DFT results

According to SevenNet-0 (machine-learned potential), Zr₂Nb₃CN₄ (Immm) has a unit cell volume of 234.6 Å³ and a number of atoms in the cell of 20.
At the DFT-PBE level, NaCa₂V₃O₁₀ (P4/mmm) shows a volume of the unit cell of 196.3 Å³, a number of formula units Z of 1 and a volume per atom of 12.27 Å³.